{"formula": "Ni(111)/bixbyite-type Sc2O3(110) interface", "xc": "r²SCAN+rVV10", "interfacial separation [angstrom]": 1.74}
{"formula": "Nb(110)/Al-terminated γ-LiAlO2-type LiAlO2(101) interface", "xc": "r²SCAN+rVV10", "interfacial separation [angstrom]": 1.79}
{"formula": "Ru(0001)/In2O3(0001) (corundum type) interface", "xc": "r²SCAN+rVV10", "interfacial separation [angstrom]": 2.31}
{"formula": "Rh(001)/wurtzite-type GaN(11−20) interface", "xc": "r²SCAN+rVV10", "interfacial separation [angstrom]": 1.96}
{"formula": "Ni(001)/rutile-type SnO2(100) interface", "xc": "r²SCAN+rVV10", "interfacial separation [angstrom]": 1.34}
{"formula": "Pd(001)/SrO-terminated cubic perovskite-type SrTiO3(001) interface", "xc": "r²SCAN+rVV10", "interfacial separation [angstrom]": 2.38}
{"formula": "Ir(001)/scheelite-type HfGeO4(112) interface", "xc": "r²SCAN+rVV10", "interfacial separation [angstrom]": 1.38}
{"formula": "Al(001)/HfO2(001) (tetragonal zirconia type) interface", "xc": "r²SCAN+rVV10", "interfacial separation [angstrom]": 1.75}